Simulation summary

| Compound | Symmetry | Theory | Result |
|---|---|---|---|
| Hf2BN | R-3m | PET-OMAD, quasi-harmonic to first order, at constant pressure (on a structure that the potential relaxed and DFT didn't) | heat capacity at constant pressure at 300 K by a learned potential 78.4 J/(mol K) |
| ScAg2Al intermetallic | Fm-3m | PET-OMAD-S (machine-learned potential) | lowest optical phonon at the zone centre (negative if imaginary) 97.51 cm⁻¹; mean linear thermal expansion coefficient at 300 K 16.91 10⁻⁶/K; mean Grüneisen parameter at 300 K 2.159; heat capacity at constant pressure at 300 K 97.76 J/(mol K); entropy at 298.15 K 150.36 J/(mol K) |